{"compound": "CaGa2Si2", "space_group": "P-3m1", "method": "AM05", "volume of the conventional unit cell (5 atoms) [Å³]": 102.3}
{"compound": "stannite-type Cu2HgSiTe4", "method": "GGA-PBE", "volume of the conventional unit cell [Å³]": 463.1, "number of formula units Z": 2}